Computed values

formula  space group  theory  result
AlCu$_{3}$Sc$_{4}$  P4/mmm  r2SCAN  width of hyperbolic range 0.00 eV; mean interband ε2 from 800 to 2500 nm 21
Ga$_{5}$Sr$_{2}$Ge$_{3}$  P$\bar{4}$m2  r2SCAN  unscreened plasma energy of free electrons 5.45 eV; least unscreened plasma energy over polarisations 1.38 eV; lowest plasmon 13.24 eV; sunlight absorbed by an opaque piece 36 %; daylight through a 10 nm film 18 %; width of hyperbolic range 0.11 eV
MgCuLa  P-62m  HSE06  formation energy 0.03 eV per atom
AgPd$_{9}$Ni$_{2}$Te$_{2}$  P4/mmm  r2SCAN  formation energy -0.13 eV per atom